First-principles data

formula & symmetry & theory & volume of the unit cell [Å³] & number of formula units Z & volume per atom [Å³] \\
\hline
Pt8As & I4/mmm & r2SCAN & 277.2 & 2 & 15.40 \\